{"formula": "PtPdSi", "sg": "I-4m2", "xc": "WC", "cell volume [Å³]": 92.40, "number of formula units Z": 2, "volume per atom [Å³]": 15.40}
{"formula": "Th3Ge2", "sg": "P4/mbm", "xc": "r2SCAN meta-GGA", "conventional cell volume [Å³]": 266.2, "number of atoms in the cell": 10, "volume per atom [Å³]": 26.62}
{"formula": "Ti5V3N2", "sg": "I4/mmm", "xc": "r2SCAN meta-GGA", "unit cell volume [Å³]": 269.3, "number of formula units Z": 2, "volume per atom [Å³]": 13.47}
{"formula": "SrPdIn₄", "sg": "Cmcm", "xc": "r²SCAN+rVV10", "unit cell volume (Z = 4) [Å³]": 581.3}